- HfPb2GeO8 in Cmm2: LDA cell volume (24 atoms) 289.5 Å³
- tetragonal Cs₂SnBrClI₄ in I4mm: r2SCAN+D3(BJ) cell volume (18 atoms) 738.0 Å³
- triclinic Mo₃Se₂I₂ in P1: r²SCAN cell volume 351.0 Å³, number of atoms in the cell 14
- monoclinic InGaAlP₃ in Cm: GGA-PBE cell volume 270.5 Å³, number of atoms in the cell 12, volume per atom 22.54 Å³
- Ta3Zr3Sn2 in Pmm2: GGA-PBEsol cell volume 157.5 Å³, number of formula units Z 1, volume per atom 19.69 Å³
- MnHg2Ga2 in Fmmm: GGA-PBEsol (remark: not the ground state) cell volume (Z = 4) 395.3 Å³
- HfSnO4 in Pca21: r2SCAN+rVV10 cell volume (Z = 4) 263.8 Å³, volume per atom 10.99 Å³
- cubic Gd₂MnTe₄ in Fd3̄m: r²SCAN cell volume (56 atoms) 1966 Å³
- trigonal BaPb₂ in P3̄m1: LDA cell volume 105.5 Å³, number of formula units Z 1, volume per atom 35.18 Å³
- 3C-SiC in F-43m: GGA-PBEsol cell volume 82.66 Å³, number of atoms in the cell 8, volume per atom 10.33 Å³
- trigonal FeI₂ in P3̄m1: BEEF-vdW cell volume (Z = 1) 105.6 Å³
- HfZrSe4 in I-4m2: GGA-PBEsol cell volume 303.2 Å³, number of atoms in the cell 12, volume per atom 25.27 Å³